Simulation summary

We ran r2SCAN+rVV10 on Rb6MgS4 (space group P63mc, #186) and found that its n-type DOS effective mass is 0.45 mₑ, its electron effective density of states (Nc) at 300 K is 7.6e+18 cm⁻³, its CB1–CB2 separation is 1.13 eV, its effective mass (holes) is 2.4 mₑ, its density of states effective mass of holes is 2.2 mₑ and its VB effective density of states at 300 K is 8e+19 cm⁻³. When the (11-21) surface of TaV2B6 (space group P6/mmm) (ending in 3 B over TaV2) is calculated with r2SCAN, the outward displacement of the outermost B atoms relative to the slab centre is -0.04 Å. In the lab, unstrained Cu3SbS4 (famatinite, I-42m) shows a band gap of 0.74 eV (298 K). We ran r2SCAN on famatinite (Cu3SbS4) (+1% uniaxial strain along [001]) and found that its calculated Eg is 0.00 eV. When PdAu2Te6 (space group P-31m, #162) is calculated with r2SCAN+rVV10, the average atomic basin volume of palladium from Bader analysis is 18.2 Å3, the average atomic basin volume of gold from Bader analysis is 22.5 Å3 and the average atomic basin volume of tellurium from Bader analysis is 27.5 Å3. We ran r2SCAN+SOC on neutral interstitial H in CaSc2Pd2 (space group P4/mbm, #127) (30-atom cell, from the pure elements) (remark: doubtful: it includes the strain energy of another functional's geometry) and found that its defect formation enthalpy ΔHf is -0.71 eV. We ran r2SCAN on Ba2Mn2As2O (space group C2/m, #12) and found that its separation of the two highest valence bands in the VBM spin channel is 0.12 eV. When Mg5Rh4Bi (space group P4/mmm, #123) is calculated with r2SCAN, the DOS at EF with SOC is 0.46 per eV per atom. When MoFeNi2 (space group I4/mmm, #139) is calculated with r2SCAN + SOC, the magneto-crystalline anisotropy energy density K_MCA is 1.50 MJ/m³, the magnetic anisotropy ΔE is 0.45 meV per magnetic atom, the magnetocrystalline anisotropy field μ₀H_A is 8.8 T, the hardness parameter κ is 3.21, the theoretical limit of the magnetic energy product (BH)_max is 36 kJ/m³ and the magnetic polarization J (spin only) is 0.43 T. We ran r2SCAN on KZn(BH4)3 (space group R3) and found that its nearest-neighbour B–H distance is 1.20 Å, its nearest-neighbour Zn–H distance is 1.83 Å and its nearest-neighbour K–H distance is 2.74 Å. We ran HSE06 on BaSi7N10(10-1) surface (space group Pc, #7) (terminated by a half layer of Si, with N beneath, from the bulk band edges) and found that its surface ionization potential is 7.05 eV. When Sn3GeC4 (space group Amm2) is calculated with PBEsol, the highest zone-center phonon frequency of the computed cell is 716.6 cm-1 and the excess enthalpy over a mechanical mixture of P42/mnm GeC and P42/mnm SnC is 42.91 meV atom⁻¹. We ran r2SCAN on Ca2Ni3PdSn4 (space group P-4m2, #115) and found that its plasma frequency is 4.72 eV, its vF,rms is 5.96 ×10⁵ m/s, its resistivity–mean free path product (ρλ) is 13.5 ×10⁻¹⁶ Ω m², its minimum plasma frequency is 3.61 eV, its largest principal plasma frequency is 5.19 eV and its product of bulk resistivity and mean free path (ρ0λ) along the optimal axis is 10.7 ×10⁻¹⁶ Ω m².